First-principles data

[N12] URhSn (P-62m) (remark: other calculations of this phase find no net moment): total spin moment = 2.15 μB per formula unit